Computed values

Task: estimate the r2SCAN meta-GGA result for In2IrO6 (P42/mnm).
Answer: magnetic moment 0.00 μB per formula unit

Q: What does r²SCAN+rVV10 give for Al5Mn13Cu6Te24 (C222)?
A: The net magnetic moment is 4.00 μB/formula unit.